{"formula": "rhombohedral BeZn4S3Te2", "sg": "R3m", "xc": "sX-LDA", "computed band gap [eV]": 1.10}